Calculated properties

V3Cr2 (space group I4/mmm) by r²SCAN, harmonic, at constant volume => CV(298 K) from r2SCAN harmonic phonons 113.0 J/(mol K)
Cr3P (space group I-4) by DFT-r2SCAN => energy above the hull (EAH) 49 meV/atom, E_coh per atom 3.72 eV per atom, D(EF) 0.24 per eV per atom, band value of the electronic specific heat coefficient 2.24 mJ/(mol K²), density 6.01 g/cm³ [measured: density = 6.1 g/cm³ (tetragonal)]
MnLi2SbSe4 (space group P2/m) by DFT-r2SCAN => energy above the hull (EAH) 33 meV/atom, E_coh per atom 3.22 eV per atom, D(EF) 0.42 per eV per atom, band value of the electronic specific heat coefficient 7.92 mJ/(mol K²), density 4.99 g/cm³, formation energy with SOC -0.834 eV per atom
Li2CN2 (space group I4/mmm) by r²SCAN+rVV10, harmonic => ratio of the frequencies just above and just below the lowest phonon gap in r2SCAN (1 for a gapless spectrum) 1.13, zero-point energy (r2SCAN) 106.1 meV/atom, harmonic vibrational entropy at 298 K from r2SCAN 69.5 J/(mol K)
Ga2Au3Pd (space group C2/m) by DFT-r2SCAN => energy above the hull (EAH) 72 meV/atom, E_coh per atom 3.57 eV per atom, D(EF) 0.26 per eV per atom, band value of the electronic specific heat coefficient 3.72 mJ/(mol K²), density 13.89 g/cm³, formation energy with SOC -0.228 eV per atom
CoV (space group Pm-3m) by DFT-r2SCAN => energy above the hull (EAH) 0.0 meV/atom, E_coh per atom 4.85 eV per atom, D(EF) 0.42 per eV per atom, band value of the electronic specific heat coefficient 2.00 mJ/(mol K²), density 7.57 g/cm³
Pd6LiTe (space group I4/mmm) by r²SCAN, harmonic, at constant volume => CV(298 K) from r2SCAN harmonic phonons 188.8 J/(mol K)
FeSrGe2 (space group P2_1/m) by DFT-r2SCAN => energy above the hull (EAH) 121 meV/atom, E_coh per atom 3.87 eV per atom, D(EF) 0.46 per eV per atom, band value of the electronic specific heat coefficient 4.28 mJ/(mol K²), density 5.71 g/cm³
NiIrFeV (space group Pmmm) by PBEsol+DMFT => Sommerfeld coefficient 15.680 mJ/(mol K²)
GaCo3 (space group Immm) by DFT-r2SCAN => energy above the hull (EAH) 9 meV/atom, E_coh per atom 4.34 eV per atom, D(EF) 0.60 per eV per atom, band value of the electronic specific heat coefficient 5.68 mJ/(mol K²), density 8.88 g/cm³
BiRh4Nb4Sb3 (space group P-43m) by PBEsol+DMFT => Sommerfeld coefficient 59.99 mJ/(mol K²)
Zn2CoFeHf8 (space group I4/mmm) by PBEsol+DMFT => Sommerfeld coefficient 32.96 mJ/(mol K²)
Pb2BO3Br (space group P321) by DFT-r2SCAN => vibrational entropy at 50 K 44.8 J/(mol K), vibrational entropy at 100 K 97.3 J/(mol K), vibrational entropy at 200 K 168.7 J/(mol K), vibrational entropy at 298 K 219.1 J/(mol K), vibrational entropy at 600 K 321.3 J/(mol K), vibrational entropy at 1000 K 404.6 J/(mol K)
RhGe4 (space group P3_121) by DFT-r2SCAN => energy above the hull (EAH) 96 meV/atom, E_coh per atom 4.32 eV per atom, D(EF) 0.29 per eV per atom, band value of the electronic specific heat coefficient 3.40 mJ/(mol K²), density 7.49 g/cm³ [measured: density = 7.5 g/cm³ (experimental, not X-ray)]
non-crystalline (Ta2O5)0.887(HfO2)0.113 by r²SCAN+rVV10 (remark: a learned potential made the glass) => vibrational entropy S_vib at 300 K 2.43 k_B per atom, zero point energy EZP 71.8 meV/atom
LuSeO3Cl (space group Pnma) by DFT-r2SCAN => heat capacity at 50 K and constant volume 34.2 J/(mol K), heat capacity at 100 K and constant volume 69.0 J/(mol K), heat capacity at 200 K and constant volume 103.2 J/(mol K), heat capacity at 298 K and constant volume 120.0 J/(mol K), heat capacity at 600 K and constant volume 139.8 J/(mol K), heat capacity at 1000 K and constant volume 145.8 J/(mol K)